DFT results

When electrons in Pm2O3 (P-3m1) is calculated with HSE06, the Seebeck coefficient at 900 K and a carrier concentration of 1e+18 cm⁻³ is -695 μV K⁻¹, the Seebeck coefficient at 900 K and a carrier concentration of 1e+19 cm⁻³ is -497 μV K⁻¹, the Seebeck coefficient at 900 K and a carrier concentration of 1e+20 cm⁻³ is -305 μV K⁻¹ and the Seebeck coefficient at 900 K and a carrier concentration of 1e+21 cm⁻³ is -155 μV K⁻¹.

We ran r²SCAN+SOC on mobile holes (h⁺) in MgSb4Te7 (P-3m1) (remark: The undoped crystal's own electrons and holes change the coefficient by 10 μV/K or more up to 10¹⁸ per cm³ at 300 K, up to 10¹⁹ at 600 K and up to 10²⁰ at 900 K, and the second set's often at heavier doping and lower temperature too. Those values, of which some even have their sign reversed, hang on the gap, and on giving electrons and holes the same relaxation time. r2SCAN can close a real gap. HSE06 gives these bands a gap of 0.12 eV) and found that its Seebeck coefficient at 900 K and a carrier concentration of 1e+20 cm⁻³ is 154 μV K⁻¹.